First-principles data

Ni₂Nb₄S₈Te₃Se [P1]; r2SCAN+D3(BJ); cell volume (18 atoms) 375.8 Å³
CuAu-ordered InGaSb₂; SevenNet-0 (machine-learned potential); unit cell volume 133.1 Å³; number of atoms in the cell 4; volume per atom 33.28 Å³
Ta2SiO7 [C2]; r2SCAN+rVV10; volume of the conventional unit cell (Z = 16) 1968 Å³
HfZrSn₂O₈ [P422]; DFT (PBEsol); volume of the conventional unit cell 133.5 Å³; number of formula units Z 1
AlNb₃O₆ [P6₃22]; DFT (r2SCAN); unit cell volume (Z = 2) 219.2 Å³; volume per atom 10.96 Å³
SrZnC2O6 [R-3]; DFT (r2SCAN); cell volume V (hexagonal axes) 346.8 Å³; number of atoms in the cell 30; volume per atom 11.56 Å³
AgPuI₄ [P2/m]; r2SCAN+rVV10; unit cell volume 228.2 Å³; number of formula units Z 1
Y7Pt5In6Ge3 [P-6]; DFT (r2SCAN); cell volume 464.5 Å³; number of formula units Z 1
ZnCl₂ [R3̄m]; DFT (LDA); unit cell volume (hexagonal axes) 176.5 Å³; number of formula units Z 3; volume per atom 19.61 Å³
Rb3YTa2O8 [P-3m1]; DFT (r2SCAN); unit cell volume (Z = 1) 262.9 Å³; volume per atom 18.78 Å³
K₂AuSb [Cmcm]; DFT (PBE); unit-cell volume (Z = 4) 561.3 Å³; volume per atom 35.08 Å³
Rb₂PtCl₄ [P4/mmm]; DFT (PBE); volume of the unit cell 226.1 Å³; number of formula units Z 1